{"formula": "LaCu2Zn", "sg": "Pnma", "xc": "r2SCAN", "first-neighbor distance r(Cu–Cu) [angstrom]": 2.54, "shortest Cu–Zn bond length [angstrom]": 2.54, "shortest La–Cu bond length [angstrom]": 2.82}
{"formula": "tetragonal BaNi2As2(001) slab", "case": "a half layer of Ba termination above As", "xc": "r2SCAN", "work function Φ [eV]": 1.18}
{"formula": "orthorhombic BaNiN", "sg": "Pnma, orthorhombic", "xc": "r2SCAN", "modulus of rigidity (G) [GPa]": 26.6, "E [GPa]": 69.8, "lateral contraction ratio ν": 0.31, "mass density [g/cm³]": 5.86, "modulus of hydrostatic compression [GPa]": 62.0, "AU": 0.15}
{"formula": "NiAs-type manganese selenide", "sg": "P63/mmc, hexagonal", "xc": "r2SCAN", "√⟨u_c²⟩ of Mn at 298 K [angstrom]": 0.103, "rms vibrational amplitude of manganese in a direction perpendicular to c at 298 K [angstrom]": 0.116, "√⟨u_c²⟩ of Se at 298 K [angstrom]": 0.092, "rms vibrational amplitude of selenium in a direction perpendicular to c at 298 K [angstrom]": 0.087}
{"formula": "rhombohedral Ba6SnNb4O18", "sg": "R-3m, rhombohedral", "xc": "r2SCAN", "E_hull [meV per atom]": 0.0, "atomization energy per atom [eV per atom]": 6.27, "mass density [g/cm³]": 6.39, "formation energy with SOC [eV per atom]": -3.085}
{"formula": "orthorhombic Tl2Au4S3", "sg": "Pmmn, orthorhombic", "xc": "r2SCAN", "hole mass parallel to the c-axis [mₑ]": 0.20, "hole effective mass along a [mₑ]": 0.72, "b-axis hole effective mass [mₑ]": 0.94}
{"formula": "tetragonal Be2GeSiAs4", "sg": "I-4, tetragonal", "xc": "LAK", "calculated electronic band gap [eV]": 1.17}
{"formula": "orthorhombic In6P3As2Sb", "sg": "Pmm2, orthorhombic", "xc": "r2SCAN", "remark": "without LO-TO splitting", "top zone-centre optical mode [cm-1]": 314}
{"formula": "rhombohedral Ba3InRhO6", "sg": "R-3c, rhombohedral", "case": "electron transport", "xc": "r²SCAN+SOC", "Seebeck coefficient at 600 K and a carrier concentration of 1e+18 cm⁻³ [μV/K]": -500, "Seebeck coefficient at 600 K and a carrier concentration of 1e+19 cm⁻³ [μV/K]": -305, "Seebeck coefficient at 600 K and a carrier concentration of 1e+20 cm⁻³ [μV/K]": -136, "Seebeck coefficient at 600 K and a carrier concentration of 1e+21 cm⁻³ [μV/K]": -60}
{"formula": "Al2MoO6", "sg": "P42/mnm", "case": "Nb on Mo's site", "xc": "r²SCAN with HSE06 band edges", "remark": "further charges may be stable", "ZPL energy for electron capture by the 0 charge state [eV]": 1.79, "reorganization energy for electron capture by the q = 0 defect [eV]": 0.87, "average vibrational quantum for electron capture by a centre of charge 0 [meV]": 61, "lower bound on the Huang–Rhys factor S for electron capture in charge state 0": 14.3, "classical barrier height Eb for radiationless electron capture at defect charge 0 [eV]": 0.25, "luminescence band maximum for radiative capture of an electron by the defect with charge 0 [eV]": 0.93}
{"formula": "trigonal CsRbAg2Te2", "sg": "P-3m1, trigonal", "xc": "MS-PBEl", "orientationally averaged effective hole mass (harmonic average) [mₑ]": 0.142}
{"formula": "cubic KPbTa2O6", "sg": "Fm-3m, cubic", "case": "+1% uniaxial deformation along [110]", "xc": "OFR2", "density of states within about 0.2 eV of the Fermi energy [states/eV per atom]": 0.249}